At the r²SCAN level, Ti5PtZn2 in I4/mmm shows a formation energy per atom of -0.38 eV atom⁻¹.